LaTlSeTe (space group R3m), S substituting for Te, 14.3% S
functional: M06-HF
calculated largest gap near E$_F$: 7.169 eV
calculated HOMO-LUMO gap: 7.169 eV

TiO (space group P-62m), -1.6% biaxial strain in the (10-10) plane
functional: r2SCAN
wavenumber of the lowest-lying optical phonon at the Brillouin zone centre (negative if imaginary): 259.3 cm-1

tetragonal Ba$_3$YMg$_4$ (space group P4/mmm, no. 123)
functional: r2SCAN
single-crystal elastic constant C11: 29.3 GPa
single-crystal elastic constant C12: 16.6 GPa
single-crystal elastic constant C13: 16.4 GPa
single-crystal elastic constant C33: 31.5 GPa
single-crystal elastic constant C44: 20.6 GPa
single-crystal elastic constant C66: 25.6 GPa

tetragonal BaRh$_2$GeAs (space group I4mm, no. 107)
functional: r2SCAN
shortest Rh–As bond length: 2.43 Å
shortest Rh–Ge bond length: 2.44 Å
shortest Ba–As bond length: 3.45 Å